Calculated properties

r²SCAN+U predicts that ZnNi2SbO6 (R3) has a field gradient Vzz (Zn) of 3.59 ×10²¹ V/m², a field gradient's asymmetry (Zn) of 0.20, a quadrupole coupling size (Zn) of 10.6 MHz, a highest NQR line (Zn) of 3.15 MHz, a field gradient Vzz (Sb) of 5.22 ×10²¹ V/m² and a field gradient's asymmetry (Sb) of 0.38. r²SCAN predicts that Ti2AgGa (P4/mmm) has a field gradient Vzz (Ti) of 1.69 ×10²¹ V/m², a field gradient's asymmetry (Ti) of 0.15, a quadrupole coupling size (Ti) of 10.1 MHz, a highest NQR line (Ti) of 2.16 MHz, a field gradient Vzz (Ag) of -5.32 ×10²¹ V/m² and a field gradient's asymmetry (Ag) of 0.05. r²SCAN predicts that La5CoAu2 (Pbam) has a field gradient Vzz (Co) of -9.38 ×10²¹ V/m², a field gradient's asymmetry (Co) of 0.68, a quadrupole coupling size (Co) of 95.3 MHz and a highest NQR line (Co) of 19.4 MHz. r²SCAN predicts that CaZrNi2 (P4/mmm) has a field gradient Vzz (Ca) of -3.25 ×10²¹ V/m², a field gradient's asymmetry (Ca) of 0.00, a quadrupole coupling size (Ca) of 3.20 MHz, a highest NQR line (Ca) of 0.686 MHz, a field gradient Vzz (Zr) of 7.54 ×10²¹ V/m² and a field gradient's asymmetry (Zr) of 0.00. r²SCAN gives Ag2Au8Al (C2/m) a field gradient Vzz (Ag) of -0.76 ×10²¹ V/m², a field gradient's asymmetry (Ag) of 0.63, a field gradient Vzz (Al) of 0.59 ×10²¹ V/m², a field gradient's asymmetry (Al) of 0.98, a quadrupole coupling size (Al) of 2.09 MHz and a highest NQR line (Al) of 0.556 MHz. r²SCAN+U gives NaCo(CO3)2 (R-3) a field gradient Vzz (Na) of -1.07 ×10²¹ V/m², a field gradient's asymmetry (Na) of 0.00, a quadrupole coupling size (Na) of 2.68 MHz, a highest NQR line (Na) of 1.34 MHz, a field gradient Vzz (Co) of -1.02 ×10²¹ V/m² and a field gradient's asymmetry (Co) of 0.00. r²SCAN+U predicts that Mg30CoAlO32 (P4/mmm) has a field gradient Vzz (Co) of 5.63 ×10²¹ V/m², a field gradient's asymmetry (Co) of 0.00, a quadrupole coupling size (Co) of 57.2 MHz, a highest NQR line (Co) of 12.3 MHz, a field gradient Vzz (Al) of -2.37 ×10²¹ V/m² and a field gradient's asymmetry (Al) of 0.00. r²SCAN+rVV10 predicts that Sr2NiCuSb2 (P-6m2) has a field gradient Vzz (Sr) of -1.80 ×10²¹ V/m², a field gradient's asymmetry (Sr) of 0.00, a quadrupole coupling size (Sr) of 13.3 MHz, a highest NQR line (Sr) of 2.21 MHz, a field gradient Vzz (Ni) of -1.07 ×10²¹ V/m² and a field gradient's asymmetry (Ni) of 0.00. r²SCAN gives NaSi2O4(OH)·H2O (Fdd2) a field gradient Vzz (Na) of -0.90 ×10²¹ V/m², a field gradient's asymmetry (Na) of 0.13, a quadrupole coupling size (Na) of 2.25 MHz and a highest NQR line (Na) of 1.13 MHz. r²SCAN+rVV10 predicts that Cs2KI3 (P-3m1) has a field gradient Vzz (Cs) of -2.12 ×10²¹ V/m², a field gradient's asymmetry (Cs) of 0.00, a quadrupole coupling size (Cs) of 0.176 MHz, a highest NQR line (Cs) of 0.038 MHz, a field gradient Vzz (K) of 0.54 ×10²¹ V/m² and a field gradient's asymmetry (K) of 0.00. r²SCAN gives La2MgHfO6 (R-3) a field gradient Vzz (O) of 2.28 ×10²¹ V/m², a field gradient's asymmetry (O) of 0.49, a quadrupole coupling size (O) of 1.41 MHz and a highest NQR line (O) of 0.405 MHz. r²SCAN+U gives Na3Ni2PtO6 (C2/m) a field gradient Vzz (Ni) of 0.31 ×10²¹ V/m², a field gradient's asymmetry (Ni) of 0.34, a quadrupole coupling size (Ni) of 1.23 MHz and a highest NQR line (Ni) of 0.627 MHz. r²SCAN gives Ba2RhPdIn6 (Immm) a field gradient Vzz (Ba) of 4.92 ×10²¹ V/m², a field gradient's asymmetry (Ba) of 0.20, a quadrupole coupling size (Ba) of 28.1 MHz, a highest NQR line (Ba) of 14.1 MHz, a field gradient Vzz (Rh) of -0.92 ×10²¹ V/m² and a field gradient's asymmetry (Rh) of 0.86. r²SCAN predicts that Ca2Zn5In (Cmcm) has a field gradient Vzz (In) of 8.26 ×10²¹ V/m², a field gradient's asymmetry (In) of 0.18, a quadrupole coupling size (In) of 154 MHz and a highest NQR line (In) of 25.6 MHz. r²SCAN gives CsRbSrF4 (I4mm) a field gradient Vzz (Cs) of -7.57 ×10²¹ V/m², a field gradient's asymmetry (Cs) of 0.00, a quadrupole coupling size (Cs) of 0.628 MHz, a highest NQR line (Cs) of 0.135 MHz, a field gradient Vzz (Rb) of -3.60 ×10²¹ V/m² and a field gradient's asymmetry (Rb) of 0.00. r²SCAN+rVV10 predicts that AlPoBr (P21/c) has a field gradient Vzz (Br) of 27.6 ×10²¹ V/m², a field gradient's asymmetry (Br) of 0.02, a quadrupole coupling size (Br) of 206 MHz and a highest NQR line (Br) of 103 MHz.